ZrNbMoIr (F-43m)
functional: HSE06
cell volume V (Z = 4): 269.5 Å³